Computed values

1. potassium cobalt oxide KCoO2 (P6_3/mmc): r²SCAN+rVV10 cell volume V (Z = 2) 86.72 Å³
2. Fe2Co3Ni2 intermetallic (C2/m): r2SCAN cell volume V (14 atoms) 154.3 Å³
3. barium arsenide BaAs3 (C2/m): r²SCAN+rVV10 cell volume V 439.0 Å³, number of formula units Z 4
4. MoAl2 intermetallic (Cmcm): LAK cell volume V 184.0 Å³, number of atoms in the cell 12
5. potassium tin hydride KSnH3 (Pm-3m): PET-OMat-S (machine-learned potential) cell volume V 83.42 Å³, number of formula units Z 1
6. Mg4AsSe2I (I-4): r2SCAN cell volume V (16 atoms) 456.8 Å³
7. strontium magnesium oxide SrMg2O3 (Immm): SevenNet-0 (machine-learned potential) cell volume V 151.3 Å³, number of formula units Z 2
8. La5YAs6 (C2/m): r2SCAN cell volume V 693.7 Å³, number of atoms in the cell 24
9. cesium potassium chloride Cs3KCl4 (Im-3m): PBE cell volume V 565.9 Å³, number of formula units Z 2
10. antifluorite Mg2Ge (Fm-3m): r2SCAN cell volume V 256.6 Å³, number of formula units Z 4
11. cobalt manganese iron fluoride CoMnFeF6 (Cm): r²SCAN+U cell volume V (18 atoms) 225.5 Å³, volume per atom 12.53 Å³
12. Li2EuGeO4 (I-42m): r2SCAN cell volume V (Z = 2) 186.2 Å³
13. Ga7Al8GeSb16 (P1): HSEsol cell volume V (32 atoms) 916.2 Å³
14. Mg3Sb2P4 (P-43m): PBE cell volume V (Z = 1) 233.8 Å³, volume per atom 25.98 Å³
15. magnesium lanthanum thallium nitride MgLa2TlN (P4/mmm): r²SCAN+D3(BJ)-ATM+SOC cell volume V (5 atoms) 118.1 Å³
16. lead hafnium zirconium oxide Pb2HfZrO6 (Imm2): r2SCAN cell volume V 306.2 Å³, number of atoms in the cell 20
17. cesium potassium thallium iodide CsKTl2I4 (P2/m): r²SCAN+rVV10 cell volume V (8 atoms) 368.2 Å³
18. hafnium tantalum carbide HfTaC2 (P4/mmm): PBE cell volume V (4 atoms) 47.44 Å³
19. scandium gallium nitride ScGaN2 (P3m1): PET-OMAD-S (machine-learned potential) cell volume V 51.07 Å³, number of formula units Z 1, volume per atom 12.77 Å³
20. rubidium yttrium oxide RbYO2 (P6_3/mmc): r²SCAN+rVV10 cell volume V (8 atoms) 134.6 Å³
21. Ga2Te5 (Cmc21): r²SCAN+D3(BJ) cell volume V 905.8 Å³, number of formula units Z 4
22. tantalum nitride TaN (P6_3/mmc): PBE cell volume V 42.95 Å³, number of atoms in the cell 4
23. HfZrMo2O10 (P-1): r²SCAN+D3(BJ) cell volume V 217.9 Å³, number of formula units Z 1, volume per atom 15.57 Å³
24. Sr16Mn7HfMo8O48 (P-1): r²SCAN+U cell volume V 1033 Å³, number of atoms in the cell 80
25. AgIn intermetallic (Pm-3m): PET-OMAD-S (machine-learned potential) cell volume V 40.17 Å³, number of atoms in the cell 2, volume per atom 20.09 Å³
26. calcium iridium nitride Ca3IrN3 (Cmcm): PBE cell volume V (28 atoms) 442.4 Å³
27. Y2RuAl (P4/mmm): LDA cell volume V (Z = 1) 81.32 Å³
28. MgIn4Bi intermetallic (Cmcm): r2SCAN cell volume V 649.9 Å³, number of atoms in the cell 24
29. NiAl5 intermetallic (P-3m1): MACE-MPA-0 (machine-learned potential) cell volume V 91.03 Å³, number of formula units Z 1
30. Sb4Se3 (Pnma): PET-OMat-S+D3(BJ) (machine-learned potential) (remark: doubtful: it relaxed to a cell whose proportions differ from the given one's by over 8%) cell volume V (28 atoms) 825.2 Å³
31. CoFe2TeSe2 (Pmmn): r2SCAN cell volume V 282.7 Å³, number of atoms in the cell 12, volume per atom 23.56 Å³
32. sulvanite Cu3NbS4 (P-43m): TPSS cell volume V (Z = 1) 169.2 Å³